Calculated properties

When holes in SnLi$_{2}$F$_{6}$ (space group P4$_{2}$/mnm) is calculated with r²SCAN + SOC, the Seebeck coefficient at 600 K (doping 1e+18 per cm³) is 747 μV/K, the Seebeck coefficient at 600 K (doping 1e+19 per cm³) is 549 μV/K, the Seebeck coefficient at 600 K (doping 1e+20 per cm³) is 353 μV/K and the Seebeck coefficient at 600 K (doping 1e+21 per cm³) is 171 μV/K.

When NdTeCl (space group P4/nmm) is calculated with HSE06, the undoped Seebeck coefficient (a, 600 K) is 23 μV/K, the undoped Seebeck coefficient (a, 900 K) is -23 μV/K, the undoped Seebeck coefficient (c, 600 K) is -585 μV/K and the undoped Seebeck coefficient (c, 900 K) is -419 μV/K.

We ran r²SCAN+rVV10 on PtCs$_{2}$ICl$_{3}$ (space group Amm2) and found that its calculated least direct gap is 1.91 eV and its calculated band gap with spin-orbit coupling is 1.69 eV.

When Rh$_{2}$Ba (space group Fd$\bar{3}$m) is calculated with r2SCAN, the bulk modulus is 105 GPa.

We ran r2SCAN on the 121Sb Mössbauer spectrum of Be$_{4}$KSbO$_{7}$ (space group P6$_{3}$mc) and found that its isomer shift against InSb (Sb) is 8.59 mm/s, its quadrupole coupling (Sb) is 0.12 mm/s, its field gradient Vzz (Sb) is -0.28 ×10²¹ V/m² and its field gradient's asymmetry (Sb) is 0.00.

We ran r2SCAN on the (110) surface of ZrS (space group P4/nmm) (ZrS termination above ZrS) and found that its surface energy is 0.71 J/m2.

When Al(111) on a Ti-terminated tetragonal perovskite-structured PbTiO$_{3}$(100) substrate is calculated with r²SCAN+rVV10 with HSE06 band edges, the electron barrier is 0.36 eV.

When IrNi$_{2}$Sc$_{4}$ (space group R$\bar{3}$m) is calculated with r2SCAN, the energy of formation is -0.59 eV/atom.

When Cs5FeO4 (space group P21/c) is calculated with HSE06, the calculated band gap is 2.69 eV.

When Hf$_{2}$Ni$_{3}$LaCsTe$_{6}$ (space group P31m) is calculated with HSE06, the calculated band gap is 1.41 eV.

When ZnRuCa (space group Imma) is calculated with r2SCAN, the colour CIELAB (L*) is 81, the colour CIELAB (a*) is -1, the colour CIELAB (b*) is 2 and the colour CIELAB (C*) is 2.

When MnPbKBr$_{6}$ (space group P$\bar{3}$1c) is calculated with r²SCAN+U+rVV10, the site moments (Pb) is -0.16 μB, the site moments (Mn) is 4.55 μB and the site moments (Br) is -0.08 μB.